CaSO4 in I41/amd by r2SCAN meta-GGA → volume of the conventional unit cell (24 atoms) 296.9 Å³
NaLaHg2Ti4O12 in Imm2 by r2SCANh → unit cell volume 454.8 Å³, number of atoms in the cell 40
AlInO6W in P312 by LAK → volume of the unit cell 96.42 Å³, number of atoms in the cell 9, volume per atom 10.71 Å³
cubic AlAs by GGA-PBE → unit cell volume (8 atoms) 188.4 Å³
cubic perovskite AgF3Ni by r2SCAN meta-GGA (remark: doubtful) → conventional cell volume (Z = 1) 59.41 Å³, volume per atom 11.88 Å³
ZrOSe in F-43m by GGA-PBE → unit cell volume 215.9 Å³, number of formula units Z 4
Sb4Se3Te3 in Cm by r2SCAN+D3(BJ) → volume of the conventional unit cell (20 atoms) 599.1 Å³, volume per atom 29.96 Å³
Au2Ag3 in C2/m by SOGGA → cell volume V 165.0 Å³, number of formula units Z 2